First-principles data

We ran r2SCAN+rVV10 with HSE06 band edges on monolayer PbFI stacked on monolayer MoTeS and found that its electron barrier from the lower sheet into the upper is 0.568 eV.